DFT results

When triclinic YB3O6 (P1) is calculated with DFT-r2SCAN, the crystallographic density Dx is 3.15 g/cc and the crystal binding energy relative to isolated atoms is 6.91 eV atom⁻¹. When cubic Al3BAs4 (P-43m) is calculated with DFT-PBEsol, the crystallographic density Dx is 3.983 g/cc, the average nearest-neighbor distance ⟨dNN⟩ is 2.262 Å, the length of lattice vector a is 5.465 Å, the average nearest-neighbor distance around Al (CN = 4) is 2.447 Å and the average nearest-neighbor distance around B (CN = 4) is 2.151 Å. When monoclinic Na2MnOsO6 (P21/c) is calculated with DFT-r2SCAN, the crystallographic density Dx is 6.29 g/cc, the crystal binding energy relative to isolated atoms is 4.70 eV atom⁻¹ and the DOS at EF is 0.34 per eV per atom. We ran DFT-PBE on monoclinic LiCrMoF6 (C2/c) and found that its crystallographic density Dx is 3.97 g/cc and its crystal binding energy relative to isolated atoms is 4.47 eV atom⁻¹. We ran DFT-r2SCAN on hexagonal Tl2TaNbSe4 (P-6m2) and found that its crystallographic density Dx is 8.92 g/cc, its crystal binding energy relative to isolated atoms is 4.40 eV atom⁻¹ and its DOS at EF is 0.40 per eV per atom. We ran DFT-r2SCAN on orthorhombic V2OsSi (Ama2) and found that its crystallographic density Dx is 10.33 g/cc, its crystal binding energy relative to isolated atoms is 6.09 eV atom⁻¹ and its DOS at EF is 0.51 per eV per atom. We ran DFT-PBE on tetragonal RbTlS (I-4m2) and found that its crystallographic density Dx is 4.19 g/cc, its energy relative to competing phases is 79 meV per atom and its crystal binding energy relative to isolated atoms is 2.60 eV atom⁻¹. We ran DFT-PBE on tetragonal LaSeF and found that its crystallographic density Dx is 6.28 g/cc, its energy relative to competing phases is -5 meV per atom and its crystal binding energy relative to isolated atoms is 5.66 eV atom⁻¹. When cubic CeScS2 (Fd-3m) is calculated with DFT-PBE, the crystallographic density Dx is 5.08 g/cc, the energy relative to competing phases is 17 meV per atom, the crystal binding energy relative to isolated atoms is 5.61 eV atom⁻¹ and the DOS at EF is 1.66 per eV per atom. When tetragonal UAsSe (P4/nmm) is calculated with r2SCAN+rVV10, the crystallographic density Dx is 9.52 g/cc, the energy relative to competing phases is -85 meV per atom, the crystal binding energy relative to isolated atoms is 5.24 eV atom⁻¹ and the DOS at EF is 0.53 per eV per atom. As measured, UAsSe (P4/nmm) has a density of 9.831 g/cm³ (PbFCl type, X-ray diffraction). When hexagonal RbBaSb (P63/mmc) is calculated with r2SCAN+rVV10, the crystallographic density Dx is 4.82 g/cc, the energy relative to competing phases is -67 meV per atom and the crystal binding energy relative to isolated atoms is 2.97 eV atom⁻¹. We ran r2SCAN+U on beta-Li2TiO3 (C2/c) and found that its crystallographic density Dx is 3.44 g/cc and its energy relative to competing phases is -55 meV per atom. Experiment gives it a density of 3.42 g/cm³. We ran r2SCAN+rVV10 on trigonal NiCo3O3F2 (P3m1) and found that its crystallographic density Dx is 5.92 g/cc, its energy relative to competing phases is 108 meV per atom and its crystal binding energy relative to isolated atoms is 4.83 eV atom⁻¹. We ran DFT-r2SCAN on ThBeSn (P63/mmc) and found that its crystallographic density Dx is 8.82 g/cc, its energy relative to competing phases is -4 meV per atom, its crystal binding energy relative to isolated atoms is 4.81 eV atom⁻¹ and its DOS at EF is 0.19 per eV per atom. When Tl2PbSb2O5 (Cm) (no spin) is calculated with vdW-DF-cx, the crystallographic density Dx is 7.91 g/cc. When trigonal PbMgGe2Cl14 (P-31c) is calculated with vdW-DF-cx, the crystallographic density Dx is 2.62 g/cc and the energy relative to competing phases is 35 meV per atom. We ran r2SCAN+U+rVV10 on orthorhombic Be3Mn2O5 (Cmc21) and found that its crystallographic density Dx is 4.10 g/cc and its energy relative to competing phases is 80 meV per atom. When Fr2Rb2Al5F19 (P4mm) is calculated with DFT-r2SCAN, the crystallographic density Dx is 4.57 g/cc and the energy relative to competing phases is 47 meV per atom. We ran r2SCAN+rVV10 on VO(PO4) (C2/m) and found that its crystallographic density Dx is 3.35 g/cc, its energy relative to competing phases is 23 meV per atom and its crystal binding energy relative to isolated atoms is 5.70 eV atom⁻¹. When elpasolite Rb2NaInF6 is calculated with DFT-PBEsol, the crystallographic density Dx is 4.296 g/cc, the average nearest-neighbor distance ⟨dNN⟩ is 2.295 Å, the length of lattice vector a is 8.678 Å and the mean distance d_avg of the 12 nearest atoms from the Rb site is 3.070 Å. Measurements on it find a = 8.674 Å (cubic elpasolite). When orthorhombic Lu2Ni2Al (Immm) is calculated with DFT-r2SCAN, the crystallographic density Dx is 9.39 g/cc, the energy relative to competing phases is -14 meV per atom, the crystal binding energy relative to isolated atoms is 4.89 eV atom⁻¹ and the DOS at EF is 0.53 per eV per atom. When CeVO4 (P3121) is calculated with DFT-r2SCAN, the crystallographic density Dx is 4.08 g/cc, the energy relative to competing phases is 73 meV per atom and the crystal binding energy relative to isolated atoms is 6.51 eV atom⁻¹. Measurements on CeVO4 (I41/amd) find a density of 4730 kg/m³ (295 K). When tetragonal LiCoAs (P4/nmm) is calculated with DFT-r2SCAN, the crystallographic density Dx is 5.57 g/cc and the DOS at EF is 0.62 per eV per atom. When tetragonal KCoI4 (P4/nbm) is calculated with r2SCAN+rVV10, the crystallographic density Dx is 4.18 g/cc, the energy relative to competing phases is 65 meV per atom and the crystal binding energy relative to isolated atoms is 2.58 eV atom⁻¹. When Sc2TeCl4 (C2/c) (no spin) is calculated with r2SCAN+U+rVV10, the crystallographic density Dx is 2.97 g/cc. We ran DFT-r2SCAN on monoclinic CaFeSiO5 (C2/c) and found that its crystallographic density Dx is 3.84 g/cc and its crystal binding energy relative to isolated atoms is 5.76 eV atom⁻¹. We ran DFT-r2SCAN on monoclinic La2PdAu (P21/m) and found that its crystallographic density Dx is 9.07 g/cc, its energy relative to competing phases is 4 meV per atom, its crystal binding energy relative to isolated atoms is 4.71 eV atom⁻¹ and its DOS at EF is 0.80 per eV per atom. We ran r2SCAN+rVV10 on tetragonal CoVMoO6 (P42nm) and found that its crystallographic density Dx is 5.41 g/cc, its crystal binding energy relative to isolated atoms is 5.77 eV atom⁻¹ and its DOS at EF is 0.202 per eV per atom. We ran r2SCAN+rVV10 on monoclinic Rb4Si2Se3S3 (Cm) and found that its crystallographic density Dx is 3.30 g/cc and its crystal binding energy relative to isolated atoms is 3.75 eV atom⁻¹. We ran DFT-r2SCAN on betaII-Li3VO4 and found that its crystallographic density Dx is 2.69 g/cc, its energy relative to competing phases is -154 meV per atom and its crystal binding energy relative to isolated atoms is 5.15 eV atom⁻¹. When monoclinic VP2O7 (P21) is calculated with PBE+U, the crystallographic density Dx is 2.85 g/cc. When antifluorite K2Se (Fm-3m) is calculated with DFT-PBEsol, the crystallographic density Dx is 2.387 g/cc, the average nearest-neighbor distance ⟨dNN⟩ is 3.287 Å, the length of lattice vector a is 7.590 Å and the mean distance d_avg of the 8 nearest atoms from the Se site is 3.287 Å. In the lab, K2Se (Fm-3m) shows a density of 2.29 g/cm³ (cubic, 298 K) and a = 7.695 Å (CaF2 type).